Calculated properties

Compound	Space group	Theory	Axial thermal expansivity (1/a)(da/dT) at room temperature [×10⁻⁶ K⁻¹]	b-axis CTE at room temperature [×10⁻⁶ K⁻¹]	αc(300 K) [×10⁻⁶ K⁻¹]
hexagonal ditungsten nitride	#194	r²SCAN	6.0	6.0	2.1